First-principles data

When holes in AgBi3O2(PO4)2 (space group P1) is calculated with HSE06 with spin–orbit coupling, the maximum power factor divided by relaxation time at 300 K is 12 ×10¹⁰ W/(m K² s), the maximum power factor divided by relaxation time at 600 K is 19 ×10¹⁰ W/(m K² s) and the maximum power factor divided by relaxation time at 900 K is 20 ×10¹⁰ W/(m K² s). We ran LDA on a substitutional In impurity at the Cd site (InCd) (site 5 of 6) in Cd6S4SeTe (space group P3m1) (1 in 18) and found that its calculated gap between the highest occupied and lowest unoccupied levels is 0.000 eV. When CuAu(101)/magnesium silicon nitride (010) is calculated with r²SCAN+rVV10 with HSE06 band edges, the n-SBH is 3.22 eV. We ran r2SCAN on Zn17Ba2 (space group R-3m) and found that its occupation n_5p per Ba atom is 6.0, its centroid of the occupied Ba 5p PDOS (E_F = 0) is -13.14 eV, its occupation n_3d per Zn atom is 10 and its centroid of the occupied Zn 3d PDOS (E_F = 0) is -7.51 eV. We ran r2SCAN on AuScY (space group P-62m) and found that its wavelength at the reflectance minimum is 490 nm and its R_min at the reflectivity dip is 43 %. When wurtzite InN (space group P63mc) is calculated with r2SCAN, the calculated smallest direct gap is 0.07 eV. When it is measured, the band gap is 0.7 eV (300 K, direct). We ran r2SCAN on NiAu5Zn4 (space group P4/mmm) and found that its resistivity × MFP, worst axis is 10.9 ×10⁻¹⁶ Ω m². We ran r2SCAN on Bi as a dilute alloying solute in TiGe (space group Pnma) and found that its Bi solution energy E_sol is 2.50 eV, its solution energy of Bi referenced to its chemical potential at saturation is 2.50 eV and its ΔV_rel(Bi) is 13.2 Å3. When BeZnSe2 (space group Cm) is calculated with r2SCAN, the optical dielectric constant is 5.99, the ionic contribution to the dielectric constant is 2.64, the refractive index is 2.45, the birefringence is 0.028, the normal-incidence reflectivity from ε_∞ is 0.176 and the electronic part of the polarisability (α_el) is 11.8 Å³ per formula unit. When negative charge carriers (e⁻) in BiSbTe (space group Pnma) is calculated with HSE06 with spin–orbit coupling, the (PF/τ)_max (600 K, abs(S) ≥ 100 μV/K) is 33 ×10¹⁰ W/(m K² s). We ran r²SCAN+rVV10 with HSE06 band edges on an I-42d copper indium sulfide (110)/P-4m2 AlInP2(100) [zincblende (110)] junction (remark: not checked against measurements) and found that its valence band offset ΔE_v (positive if lower in AlInP2) is 0.00 eV and its conduction band offset ΔE_c (positive if lower in AlInP2) is -1.00 eV. We ran r2SCAN on Zn2Sb (space group C2/m) and found that its CIELAB lightness L* is 87, its redness (a*) is 1, its CIELAB yellow-blue coordinate b* is 0.00 and its chroma C* is 2.